First-principles data

Ta8B11 (Imm2)
functional: r²SCAN
reflectivity (450 nm): 50 %
reflectivity (550 nm): 52 %
reflectivity (633 nm): 53 %
reflectivity (650 nm): 53 %

Sc6PdSi2 (P-62m)
functional: r²SCAN
reflectivity (450 nm): 44 %
reflectivity (550 nm): 44 %
reflectivity (633 nm): 41 %
reflectivity (650 nm): 42 %

Y4GaSnN (Cmcm)
functional: r²SCAN
reflectivity (450 nm): 39 %
reflectivity (550 nm): 41 %
reflectivity (633 nm): 49 %
reflectivity (650 nm): 51 %

Ba2IrPtZn6 (Fm-3m)
functional: r²SCAN
reflectivity (450 nm): 43 %
reflectivity (550 nm): 36 %
reflectivity (633 nm): 33 %
reflectivity (650 nm): 32 %

TaNb14Ir (Cmmm)
functional: r²SCAN
reflectivity (450 nm): 57 %
reflectivity (550 nm): 60 %
reflectivity (633 nm): 63 %
reflectivity (650 nm): 64 %

Zn5Ga2 (I4/mmm)
functional: r²SCAN
reflectivity (450 nm): 87 %
reflectivity (550 nm): 87 %
reflectivity (633 nm): 88 %
reflectivity (650 nm): 88 %

CaMg2Rh (Cmcm)
functional: r²SCAN
reflectivity (450 nm): 57 %
reflectivity (550 nm): 61 %
reflectivity (633 nm): 62 %
reflectivity (650 nm): 63 %

Ca2NiGe (R3m)
functional: r²SCAN+rVV10
reflectivity (450 nm): 46 %
reflectivity (550 nm): 47 %
reflectivity (633 nm): 53 %
reflectivity (650 nm): 54 %